DFT results

Ga4Se3S [P63mc] by r²SCAN+D3(BJ) (remark: doubtful) -> mean electron mass 0.18 m_e
ScSbO4 [P21/c] by LDA -> mean electron mass 0.48 m_e
ordered Mg0.2Zn0.8Se [P3m1] by HSE06 with spin-orbit coupling where it matters, over all directions -> mean electron mass 0.15 m_e
MgAu2F8 [C2/m] by r²SCAN+rVV10 -> mean electron mass 1.30 m_e
K3Pb2TaS6 [C2/m] by r²SCAN+rVV10 -> mean electron mass 2.90 m_e
CaGeO3 [R-3] by r²SCAN -> mean electron mass 0.44 m_e
InAl4Sb5 [I-4m2] by r²SCAN -> mean electron mass 0.28 m_e
ZnInGaSe4 [I-4] by r²SCAN+D3(BJ)-ATM -> mean electron mass 0.15 m_e